DFT results

Crystal; Symmetry; Case; Functional; Phonon frequency below which 50% of the heat is carried [1/cm]; Phonon frequency below which 90% of the heat is carried [1/cm]
Ca2AgF6; P-1, no. 2; at 300 K; r²SCAN; 61; 233